Computed values

At the PBEsol+DMFT level, TaCo₅ (space group Cmmm, No. 65) shows an electronic specific heat coefficient Cel/T of 56.736 mJ/(mol K²). At the r²SCAN+rVV10 level, amorphous Si80Mg20 oxide (remark: a learned potential made the glass) shows a vibrational entropy at 300 K of 1.73 k_B per atom and a zero-point energy of 100 meV atom⁻¹. At the r2SCAN level, Hf₃Ni₂RhAl₃ (space group P6̄2m, No. 189) shows a convex hull distance ΔE_hull of 27 meV atom⁻¹, a crystal binding energy relative to isolated atoms of 5.68 eV per atom, an electronic DOS g(EF) of 0.49 per eV per atom, a band-structure Sommerfeld coefficient γ_band of 10.26 mJ/(mol K²), a theoretical density of 9.66 g/cm3 and a formation energy with SOC of -0.730 eV per atom. At the PBEsol+DMFT level, NbAgCo₄ (space group F4̄3m, No. 216) shows an electronic specific heat coefficient Cel/T of 45.510 mJ/(mol K²). According to r²SCAN+rVV10, Tl₂Cu₃(AsF₆)F₆ (space group R3̄m, No. 166) has a convex hull distance ΔE_hull of 69 meV atom⁻¹, a crystal binding energy relative to isolated atoms of 3.70 eV per atom, an electronic DOS g(EF) of 0.39 per eV per atom, a band-structure Sommerfeld coefficient γ_band of 16.4 mJ/(mol K²), a theoretical density of 5.37 g/cm3 and a formation energy with SOC of -1.962 eV per atom. At the r2SCAN level, Ca₂TiPt₇P₃ (space group I4̄m2, No. 119) shows a convex hull distance ΔE_hull of 0.0 meV atom⁻¹, a crystal binding energy relative to isolated atoms of 5.57 eV per atom, an electronic DOS g(EF) of 0.41 per eV per atom, a band-structure Sommerfeld coefficient γ_band of 12.7 mJ/(mol K²), a theoretical density of 12.04 g/cm3 and a formation energy with SOC of -1.026 eV per atom. At the r2SCAN level, TiTaNiAu (space group P4mm, No. 99) shows a convex hull distance ΔE_hull of 54 meV atom⁻¹, a crystal binding energy relative to isolated atoms of 5.52 eV per atom, an electronic DOS g(EF) of 0.48 per eV per atom, a band-structure Sommerfeld coefficient γ_band of 4.48 mJ/(mol K²), a theoretical density of 13.04 g/cm3 and a formation energy with SOC of -0.363 eV per atom. At the r²SCAN+U level, Sr₂CuFeO₆ (space group P4/mmm, No. 123) shows a convex hull distance ΔE_hull of 84 meV atom⁻¹, an electronic DOS g(EF) of 0.39 per eV per atom, a band-structure Sommerfeld coefficient γ_band of 9.2 mJ/(mol K²) and a theoretical density of 5.71 g/cm3. According to r2SCAN, SrAu₃Al₂ (space group Pnma, No. 62) has a convex hull distance ΔE_hull of 0.0 meV atom⁻¹, a crystal binding energy relative to isolated atoms of 3.91 eV per atom, an electronic DOS g(EF) of 0.39 per eV per atom, a band-structure Sommerfeld coefficient γ_band of 5.52 mJ/(mol K²), a theoretical density of 9.68 g/cm3 and a formation energy with SOC of -0.724 eV per atom. According to r²SCAN+rVV10, UPoO (space group P4/nmm, No. 129) has a crystal binding energy relative to isolated atoms of 6.01 eV per atom, an electronic DOS g(EF) of 0.21 per eV per atom, a band-structure Sommerfeld coefficient γ_band of 1.47 mJ/(mol K²), a theoretical density of 10.94 g/cm3 and a formation energy with SOC of -2.169 eV per atom. According to r2SCAN, Hf₂ZrPt₄Sb₄ (space group I4̄2m, No. 121) has a vibrational contribution to the entropy at 50 K of 48 J/(mol K), a vibrational contribution to the entropy at 100 K of 153 J/(mol K), a vibrational contribution to the entropy at 200 K of 311 J/(mol K), a vibrational contribution to the entropy at 298 K of 415 J/(mol K), a vibrational contribution to the entropy at 600 K of 602 J/(mol K) and a vibrational contribution to the entropy at 1000 K of 741 J/(mol K). According to r²SCAN+rVV10, MgGa2Se4 (space group I-4) has a vibrational contribution to the entropy at 50 K of 32.2 J/(mol K), a vibrational contribution to the entropy at 100 K of 88.2 J/(mol K), a vibrational contribution to the entropy at 200 K of 179.2 J/(mol K), a vibrational contribution to the entropy at 298 K of 242.2 J/(mol K), a vibrational contribution to the entropy at 600 K of 359.8 J/(mol K) and a vibrational contribution to the entropy at 1000 K of 448.0 J/(mol K). According to r2SCAN, SrAu₃Ge₂ (space group C2/m, No. 12) has a convex hull distance ΔE_hull of 63 meV atom⁻¹, a crystal binding energy relative to isolated atoms of 3.70 eV per atom, an electronic DOS g(EF) of 0.37 per eV per atom, a band-structure Sommerfeld coefficient γ_band of 5.22 mJ/(mol K²), a theoretical density of 10.67 g/cm3 and a formation energy with SOC of -0.402 eV per atom. According to PBEsol+DMFT, ZrCo₂Sb₂ (space group P3̄m1, No. 164) (at 1.5 GPa) has an electronic specific heat coefficient Cel/T of 12.035 mJ/(mol K²). According to r2SCAN, AgAl with 1/10 of the Al sublattice occupied by Pb (remark: it fails the test of stability) has an excess volume relative to the pure elements of -0.247 %, a heat of formation of 0.0393 eV/atom and a ΔE vs. competing phases of 0.061 eV/atom. At the r2SCAN level, Fe₂Co₅Ir (space group I4/mmm, No. 139) shows a convex hull distance ΔE_hull of 22 meV atom⁻¹, a crystal binding energy relative to isolated atoms of 5.10 eV per atom, an electronic DOS g(EF) of 0.64 per eV per atom, a band-structure Sommerfeld coefficient γ_band of 12.08 mJ/(mol K²), a theoretical density of 10.63 g/cm3 and a formation energy with SOC of -0.091 eV per atom. At the r2SCAN level, MnRuPdGa (space group F-43m) shows a convex hull distance ΔE_hull of 43 meV atom⁻¹, a crystal binding energy relative to isolated atoms of 4.55 eV per atom, an electronic DOS g(EF) of 0.54 per eV per atom, a band-structure Sommerfeld coefficient γ_band of 5.12 mJ/(mol K²) and a theoretical density of 9.89 g/cm3. At the r²SCAN+rVV10 level, BaGdCuSe₃ (space group Cmcm, No. 63) shows a vibrational contribution to the entropy at 50 K of 36.0 J/(mol K), a vibrational contribution to the entropy at 100 K of 99.6 J/(mol K), a vibrational contribution to the entropy at 200 K of 189.6 J/(mol K), a vibrational contribution to the entropy at 298 K of 246.0 J/(mol K), a vibrational contribution to the entropy at 600 K of 349.2 J/(mol K) and a vibrational contribution to the entropy at 1000 K of 425.4 J/(mol K). According to PBEsol+DMFT, Hf₂Ti₂CN₃ (space group Pmmm, No. 47) has an electronic specific heat coefficient Cel/T of 7.048 mJ/(mol K²). At the r2SCAN level, Mg₃In₃Sn (space group P6₃/m, No. 176) shows a convex hull distance ΔE_hull of 142 meV atom⁻¹, a crystal binding energy relative to isolated atoms of 2.24 eV per atom, an electronic DOS g(EF) of 0.45 per eV per atom, a band-structure Sommerfeld coefficient γ_band of 7.35 mJ/(mol K²), a theoretical density of 5.25 g/cm3 and a formation energy with SOC of -0.018 eV per atom. At the r²SCAN+rVV10 level, SrAgPb2Cl8 (space group P2/m) shows a convex hull distance ΔE_hull of 87 meV atom⁻¹, a crystal binding energy relative to isolated atoms of 3.34 eV per atom, an electronic DOS g(EF) of 0.24 per eV per atom, a band-structure Sommerfeld coefficient γ_band of 6.7 mJ/(mol K²), a theoretical density of 4.18 g/cm3 and a formation energy with SOC of -1.471 eV per atom. According to r2SCAN, Mg5In4Ga2 (space group Pbam) has a convex hull distance ΔE_hull of 32 meV atom⁻¹, a crystal binding energy relative to isolated atoms of 2.28 eV per atom, an electronic DOS g(EF) of 0.32 per eV per atom, a band-structure Sommerfeld coefficient γ_band of 8.2 mJ/(mol K²) and a theoretical density of 4.98 g/cm3. According to r²SCAN+rVV10, LaBi2 (space group Cmmm) has a convex hull distance ΔE_hull of 23 meV atom⁻¹, a crystal binding energy relative to isolated atoms of 3.97 eV per atom, an electronic DOS g(EF) of 0.44 per eV per atom, a band-structure Sommerfeld coefficient γ_band of 3.12 mJ/(mol K²), a theoretical density of 9.68 g/cm3 and a formation energy with SOC of -0.863 eV per atom. At the PBEsol+DMFT level, VRh (space group Cmmm, No. 65) shows an electronic specific heat coefficient Cel/T of 5.994 mJ/(mol K²). According to r2SCAN, SmNbO₄ (space group C2/c, No. 15) has a Cv(50 K) of 18.6 J/(mol K), a Cv(100 K) of 50.4 J/(mol K), a Cv(200 K) of 91.8 J/(mol K), a Cv(298 K) of 114.6 J/(mol K), a Cv(600 K) of 138.6 J/(mol K) and a Cv(1000 K) of 145.2 J/(mol K). When NbO2 (tetragonal, I41/a) is measured, the heat capacity is 57.63 J/(mol K) (298 K). According to r2SCAN, NbO2 (space group I41/a) has a Cv(50 K) of 5.7 J/(mol K), a Cv(100 K) of 20.7 J/(mol K), a Cv(200 K) of 44.7 J/(mol K), a Cv(298 K) of 57.0 J/(mol K), a Cv(600 K) of 69.3 J/(mol K) and a Cv(1000 K) of 72.6 J/(mol K). According to r²SCAN, harmonic, at constant volume, YNiIn (space group P6̄2m, No. 189) has a lattice specific heat at 298 K in the harmonic approximation (r2SCAN) of 72.3 J/(mol K). At the PBEsol+DMFT level, MoVTe₄ (space group P3̄m1, No. 164) (+1% equibiaxial strain in (0001)) shows an electronic specific heat coefficient Cel/T of 20.958 mJ/(mol K²). According to r2SCAN, Zr₅CAs₃ (space group P6₃/mcm, No. 193) has a convex hull distance ΔE_hull of 56 meV atom⁻¹, a crystal binding energy relative to isolated atoms of 6.11 eV per atom, an electronic DOS g(EF) of 0.56 per eV per atom, a band-structure Sommerfeld coefficient γ_band of 11.88 mJ/(mol K²) and a theoretical density of 7.34 g/cm3. At the r2SCAN level, Fe₃Ir₈ (space group C2/m, No. 12) shows a convex hull distance ΔE_hull of 27 meV atom⁻¹, a crystal binding energy relative to isolated atoms of 6.55 eV per atom, an electronic DOS g(EF) of 0.68 per eV per atom, a band-structure Sommerfeld coefficient γ_band of 17.6 mJ/(mol K²), a theoretical density of 18.77 g/cm3 and a formation energy with SOC of -0.098 eV per atom. At the r²SCAN+U level, Ba₂Co(BO₃)₂ (space group C2/m, No. 12) shows a Cv(50 K) of 42 J/(mol K), a Cv(100 K) of 99 J/(mol K), a Cv(200 K) of 160 J/(mol K), a Cv(298 K) of 192 J/(mol K), a Cv(600 K) of 241 J/(mol K) and a Cv(1000 K) of 260 J/(mol K). According to r²SCAN+rVV10, Ti5P2Te4 (space group R-3m) has a convex hull distance ΔE_hull of 29 meV atom⁻¹, a crystal binding energy relative to isolated atoms of 4.81 eV per atom, an electronic DOS g(EF) of 0.34 per eV per atom, a band-structure Sommerfeld coefficient γ_band of 8.9 mJ/(mol K²), a theoretical density of 5.99 g/cm3 and a formation energy with SOC of -1.017 eV per atom.